First-principles data

1. LaYO2Te (space group Cmcm, #63): r2SCAN volume of the unit cell (Z = 4) 417.8 Å³
2. Sr4Ti2Sb2O11 (space group I4/m, #87): r2SCAN conventional cell volume 514.5 Å³, number of atoms in the cell 38
3. intermetallic Ru2PtAl3 (space group P4/mmm, #123): PBEsol unit cell volume (6 atoms) 80.77 Å³
4. rubidium silver selenide (RbAgSe) (space group I4/mmm, #139): PBE conventional cell volume 1019 Å³, number of atoms in the cell 24
5. intermetallic Zn2Y (space group Fd-3m, #227): PBEsol conventional cell volume 439.5 Å³, number of atoms in the cell 24
6. D024 HfPd3: PBE unit cell volume (16 atoms) 258.9 Å³, volume per atom 16.18 Å³
7. tin tungstate (SnWO4) (space group I41md, #109): PBEsol unit cell volume (Z = 4) 297.6 Å³
8. Ni2O(PO4) (space group I41/amd, #141): r2SCAN+U unit cell volume 334.1 Å³, number of formula units Z 4, volume per atom 10.44 Å³